According to DFT-r2SCAN, ZnCaGe$_2$N$_4$ (space group I-4) has a C$_{11}$ of 269 GPa, a C$_{12}$ of 101 GPa, a C$_{13}$ of 131 GPa, a C$_{33}$ of 131 GPa, a C$_{44}$ of 109 GPa and a C$_{66}$ of 58.3 GPa. At the DFT-r2SCAN level, LiYCu$_2$P$_2$ (lithium yttrium copper phosphide) (space group P-3m1) shows a C$_{11}$ of 236 GPa, a C$_{12}$ of 61.8 GPa, a C$_{13}$ of 40.7 GPa, a C$_{33}$ of 128 GPa, a C$_{44}$ of 52.1 GPa and a C$_{14}$ of -27.8 GPa. At the DFT-r2SCAN level, PdAg$_4$Au$_3$ intermetallic (space group C2/m) shows a C$_{11}$ of 192 GPa, a C$_{12}$ of 103 GPa, a C$_{13}$ of 97.0 GPa, a C$_{22}$ of 154 GPa, a C$_{23}$ of 126 GPa and a C$_{33}$ of 176 GPa. According to DFT-r2SCAN, Ni3VTe2Se2 (space group Cmm2) has a C$_{11}$ of 54.0 GPa, a C$_{12}$ of 28.9 GPa, a C$_{13}$ of 23.4 GPa, a C$_{22}$ of 87.0 GPa, a C$_{23}$ of 30.1 GPa and a C$_{33}$ of 73.0 GPa. At the DFT-r2SCAN level, YZrNi$_4$Ga$_2$ intermetallic (space group P-6m2) shows a C$_{11}$ of 228 GPa, a C$_{12}$ of 114 GPa, a C$_{13}$ of 83.5 GPa, a C$_{33}$ of 177 GPa and a C$_{44}$ of 46.3 GPa. At the DFT-r2SCAN level, Ca$_3$InGa intermetallic (space group Cmcm) shows a C$_{44}$ of 28.2 GPa, a C$_{55}$ of 14.2 GPa and a C$_{66}$ of 27.8 GPa. According to DFT-r2SCAN, LaRhAl4 (space group Pmma) has a C$_{44}$ of 67.6 GPa, a C$_{55}$ of 41.8 GPa and a C$_{66}$ of 82.9 GPa. At the r2SCAN+U level, CoLi$_6$Cl$_8$ Suzuki phase shows a C$_{11}$ of 53.2 GPa, a C$_{12}$ of 19.8 GPa and a C$_{44}$ of 23.1 GPa. According to DFT-r2SCAN, silver fluosilicate (Ag$_2$SiF$_6$) (space group C2/m) has a C$_{46}$ of -1.3 GPa. At the r2SCAN+rVV10 level, Ba$_3$Zn$_2$Sb$_4$ (barium zinc antimonide) (space group C2/m) shows a C$_{46}$ of 5.7 GPa. At the DFT-r2SCAN level, YMg$_3$Rh intermetallic (space group P2$_1$/m) shows a C$_{11}$ of 113 GPa, a C$_{12}$ of 34.3 GPa, a C$_{13}$ of 32.3 GPa, a C$_{22}$ of 102 GPa, a C$_{23}$ of 25.5 GPa and a C$_{33}$ of 105 GPa. According to DFT-r2SCAN, Ca$_2$IrCu$_3$Ge$_4$ (calcium iridium copper germanide) (space group P-4m2) has a C$_{11}$ of 136 GPa, a C$_{13}$ of 80.5 GPa, a C$_{33}$ of 158 GPa, a C$_{44}$ of 35.8 GPa and a C$_{66}$ of 26.7 GPa. At the r2SCAN+U level, Co$_2$GeF$_8$ (space group P-1) shows a C$_{11}$ of 142 GPa, a C$_{12}$ of 47.3 GPa, a C$_{13}$ of 45.4 GPa, a C$_{22}$ of 118 GPa, a C$_{23}$ of 81.3 GPa and a C$_{33}$ of 140 GPa. At the r2SCAN+rVV10 level, Sn$_3$IrS$_8$ (tin iridium sulfide) (space group R-3m) shows a C$_{11}$ of 146 GPa, a C$_{12}$ of 47.4 GPa, a C$_{13}$ of 16.5 GPa, a C$_{33}$ of 42.1 GPa, a C$_{44}$ of 0.8 GPa and a C$_{14}$ of -5.3 GPa. According to DFT-r2SCAN, SnIn$_2$SiP$_4$ (space group Fmm2) has a C$_{44}$ of 45.1 GPa, a C$_{55}$ of 32.3 GPa and a C$_{66}$ of 30.6 GPa. At the r2SCAN+rVV10 level, C18H21O6P (space group P1) shows a C$_{45}$ of 0.6 GPa, a C$_{46}$ of -1.5 GPa and a C$_{56}$ of -0.4 GPa.